Computed values

r2SCAN+rVV10 run on Y8GaGe3Te4 in R-3m finished: field gradient Vzz (Ga) = -4.77 ×10²¹ V/m², field gradient's asymmetry (Ga) = 0.00, quadrupole coupling size (Ga) = 19.7 MHz, highest NQR line (Ga) = 9.85 MHz, field gradient Vzz (Ge) = 2.73 ×10²¹ V/m², field gradient's asymmetry (Ge) = 0.52
r2SCAN+U+rVV10 run on CsAg4Mn3Cl12 in R32 finished: field gradient Vzz (Cs) = 7.34 ×10²¹ V/m², field gradient's asymmetry (Cs) = 0.00, quadrupole coupling size (Cs) = 0.609 MHz, highest NQR line (Cs) = 0.131 MHz, field gradient Vzz (Mn) = 0.15 ×10²¹ V/m², field gradient's asymmetry (Mn) = 0.86
r2SCAN+rVV10 run on BaLaAuS3 in Cmcm finished: field gradient Vzz (Ba) = 2.38 ×10²¹ V/m², field gradient's asymmetry (Ba) = 0.88, quadrupole coupling size (Ba) = 13.6 MHz, highest NQR line (Ba) = 7.62 MHz, field gradient Vzz (La) = 3.96 ×10²¹ V/m²
r2SCAN+rVV10 run on Zn4Te3Se in P-43m finished: field gradient Vzz (Zn) = 0.032 ×10²¹ V/m², field gradient's asymmetry (Zn) = 0.00, quadrupole coupling size (Zn) = 0.094 MHz, highest NQR line (Zn) = 0.028 MHz, field gradient Vzz (Te) = -6.08 ×10²¹ V/m², field gradient's asymmetry (Te) = 0.00
r2SCAN+rVV10 run on CsNaIn2I4 in P2/m finished: field gradient Vzz (Cs) = -3.27 ×10²¹ V/m², field gradient's asymmetry (Cs) = 0.39, quadrupole coupling size (Cs) = 0.271 MHz, highest NQR line (Cs) = 0.057 MHz, field gradient Vzz (Na) = -0.145 ×10²¹ V/m², field gradient's asymmetry (Na) = 0.65
r2SCAN+rVV10 run on Pt2SnSe6 in C2/m finished: field gradient Vzz (Sn) = -4.33 ×10²¹ V/m², field gradient's asymmetry (Sn) = 0.96
r2SCAN+rVV10 run on Ba3Ga2Bi4 in C2/c finished: field gradient Vzz (Ga) = 1.51 ×10²¹ V/m², field gradient's asymmetry (Ga) = 0.57, quadrupole coupling size (Ga) = 6.23 MHz, highest NQR line (Ga) = 3.28 MHz
DFT (r2SCAN) run on Zr2TiPd3 in Imma finished: field gradient Vzz (Ti) = -1.62 ×10²¹ V/m², field gradient's asymmetry (Ti) = 0.26, quadrupole coupling size (Ti) = 9.70 MHz, highest NQR line (Ti) = 2.06 MHz
DFT (r2SCAN) run on CaPdNpSe3 in P21/m finished: field gradient Vzz (Ca) = 0.96 ×10²¹ V/m², field gradient's asymmetry (Ca) = 0.36, quadrupole coupling size (Ca) = 0.947 MHz, highest NQR line (Ca) = 0.200 MHz
DFT (r2SCAN) run on Ba2Ti3Ru4O18 in P21/c finished: field gradient Vzz (Ba) = 3.85 ×10²¹ V/m², field gradient's asymmetry (Ba) = 0.98, quadrupole coupling size (Ba) = 22.0 MHz, highest NQR line (Ba) = 12.6 MHz
DFT (r2SCAN) run on Pd3Au2Sn2 in C2/m finished: field gradient Vzz (Sn) = 9.19 ×10²¹ V/m², field gradient's asymmetry (Sn) = 0.10
DFT (r2SCAN) run on SrIr4SnP2 in P4/mmm finished: field gradient Vzz (P) = -0.65 ×10²¹ V/m², field gradient's asymmetry (P) = 0.00